Simulation summary

| compound | space group | case | method | result |
|---|---|---|---|---|
| B2SeS2 | I4_1md, tetragonal | - | DFT-r2SCAN | field gradient Vzz (S) -12.6 ×10²¹ V/m²; field gradient's asymmetry (S) 0.04; quadrupole coupling size (S) 21.2 MHz; highest NQR line (S) 10.6 MHz |
| SrPd2Si2 | I4/mmm, tetragonal | - | DFT-r2SCAN | shear modulus 47 GPa; Young's modulus 122 GPa |
| Ni5Si | Cmmm | no spin | LDA (VWN) | density of states within about 0.4 eV of the Fermi level 1.214 states/eV per atom |
| Mg2CuAu8 | Immm | - | DFT-r2SCAN | calculated band gap with spin-orbit coupling 0.00 eV |